## Ti2AlC in R-3m
PET-OMAD-S (machine-learned potential) results
conventional cell volume (hexagonal axes, Z = 3): 163.9 Å³

## InGa3AsSb3 in Pmm2
PET-OMAD-S (machine-learned potential) results
conventional cell volume (8 atoms): 227.3 Å³
volume per atom: 28.42 Å³

## HfSnSe4 in Imma
PBEsol results
conventional cell volume: 632.7 Å³
number of atoms in the cell: 24

## alpha-TiPt
PBEsol results
conventional cell volume: 60.47 Å³
number of atoms in the cell: 4
volume per atom: 15.12 Å³

## As2S3O12 in P21/c
HSE06+D3 results
conventional cell volume: 938.4 Å³
number of atoms in the cell: 68

## Sn2GeSe6 in P-31m
rev-vdW-DF2 results
conventional cell volume: 228.4 Å³
number of formula units Z: 1

## BeZnSe2 in Pmn21
r2SCAN results
conventional cell volume (8 atoms): 158.7 Å³

## Rb2CuAuO4 in Amm2
PBEsol results
conventional cell volume (Z = 2): 328.4 Å³
volume per atom: 20.52 Å³

## Hf2Ru6C in Fm-3m
PBEsol results
conventional cell volume: 497.3 Å³
number of formula units Z: 4

## manganese(IV) fluoride in P-1
HSE06 results
conventional cell volume: 508.8 Å³
number of formula units Z: 8

## Pb4SSe2Te in Cmmm
PET-OMAD-S (machine-learned potential) results
conventional cell volume: 463.1 Å³
number of formula units Z: 2

## LaLuAl2O6 in R32
SevenNet-0 (machine-learned potential) results
conventional cell volume (hexagonal axes): 319.4 Å³
number of atoms in the cell: 30

## fcc Ar in Fm-3m
LDA results
conventional cell volume: 120.0 Å³
number of atoms in the cell: 4

## GaNbSbO5 in C2/c
r²SCAN+rVV10 results
conventional cell volume: 1599 Å³
number of formula units Z: 16

## CsInCl2 in Cmcm
PBE results
conventional cell volume: 606.6 Å³
number of atoms in the cell: 16

## InAl4P5 in R3m
PET-OMAD-S+D3(BJ) (machine-learned potential) results
conventional cell volume (hexagonal axes): 625.2 Å³
number of atoms in the cell: 30
volume per atom: 20.84 Å³

## Mg2IrAu in Fm-3m
r2SCAN results
conventional cell volume (Z = 4): 252.8 Å³
volume per atom: 15.80 Å³

## Zn3CdS4 in P-43m
Stillinger-Weber (force field) results
conventional cell volume: 168.6 Å³
number of atoms in the cell: 8

## AlB2-type MgB2 in P6/mmm
PET-OMat-S (machine-learned potential) results
conventional cell volume: 28.85 Å³
number of atoms in the cell: 3
volume per atom: 9.618 Å³

## NbWHfC3 in P3m1
BEEF-vdW results
conventional cell volume: 85.88 Å³
number of formula units Z: 1

## defect chalcopyrite cadmium gallium telluride
HSE06+D3 results
conventional cell volume (14 atoms): 427.1 Å³

## CaCdPb in P-62m
r2SCAN results
conventional cell volume (Z = 3): 249.4 Å³

## BaSWO6 in P3
rMS-RPBEl results
conventional cell volume: 151.3 Å³
number of formula units Z: 1
volume per atom: 16.81 Å³

## Ni3Pd2Ag3 in C2
EAM (force field) results
conventional cell volume (Z = 2): 232.2 Å³
volume per atom: 14.51 Å³